Calculated properties

Crystal & Symmetry & System & Theory & Hole mobility μ$_h$ (full matrix elements) [cm²/Vs] \\
\hline
AgZn$_2$InTe$_4$ & I$\bar{4}$2m & - & full matrix elements in PBEsol, on HSE06's bands & 210 \\
Cd$_3$BeSe$_4$ & I$\bar{4}$2m & carriers: holes & full matrix elements in PBEsol, on HSE06's bands & 56 \\